With r²SCAN+rVV10, we obtain for Sn4Bi3 (space group R-3m) a reflectance (450 nm) of 93 %, a reflectance (550 nm) of 93 %, a reflectance (633 nm) of 93 % and a reflectance (650 nm) of 93 %.
In the lab, Y2S3 (monoclinic, P21/m) shows a band gap of 2.58 eV. With HSE06+D3, we obtain for Y2S3 (space group Pnma) a calculated band gap of 1.3 eV.
With HSEsol, we obtain for a neutral Zn vacancy (VZn) in ZnMoTa2 (space group P4/mmm) (32-atom cell) a density of states within about 0.4 eV of the Fermi level of 0.407 states/eV per atom.
Calculations on CdK2Rb2Sb2 (space group R-3m) with r²SCAN+rVV10 yield a quadrupole coupling size (Sb) of 218 MHz and a highest NQR line (Sb) of 65.3 MHz.